Calculated properties

crystal & symmetry & functional & result \\
\hline
Nb$_{4}$CN$_{3}$ & Amm2, #38 & HSE06 & unit cell volume (16 atoms) 172.8 Å³ \\
SnZnS$_{2}$ & P-6m2, #187 & PBE+D2 & volume of the conventional unit cell 212.6 Å³; number of atoms in the cell 8 \\
Br$_6$K$_2$LaRb & R3 & MACE-MPA-0 (machine-learned potential) & volume of the unit cell (hexagonal axes, Z = 3) 1309 Å³ \\
TiSi$_{3}$C$_{4}$ & P3m1, #156 & SevenNet-0 (machine-learned potential) & unit-cell volume (8 atoms) 88.34 Å³; volume per atom 11.04 Å³ \\
NaCeP$_{2}$Se$_{6}$ & P2$_{1}$/c, #14 & r²SCAN+D3 & unit cell volume 1005 Å³; number of atoms in the cell 40 \\
MgVBr$_{4}$ & P2/m, #10 & r²SCAN+U+rVV10 & unit cell volume (6 atoms) 156.2 Å³ \\
InZr3S6 & P-31m & r2SCAN & volume of the conventional unit cell (Z = 1) 270.3 Å³ \\
half-Heusler HfPtGe & - & HSE06 & conventional cell volume (12 atoms) 230.8 Å³ \\
Sr$_{2}$PdGa & R3m, #160 & r²SCAN+rVV10 & cell volume V (hexagonal axes) 399.5 Å³; number of atoms in the cell 12 \\
TiAl3-type TaGa$_{3}$ & - & r2SCAN & volume of the unit cell 124.4 Å³; number of atoms in the cell 8; volume per atom 15.55 Å³ \\
As$_{8}$Te$_{9}$ & R-3m, #166 & PBE+D3(BJ) & unit cell volume (hexagonal axes) 1332 Å³; number of atoms in the cell 51; volume per atom 26.12 Å³ \\
Ba$_{4}$CuInBi$_{4}$ & Pnma, #62 & r2SCAN & volume of the unit cell 1574 Å³; number of atoms in the cell 40 \\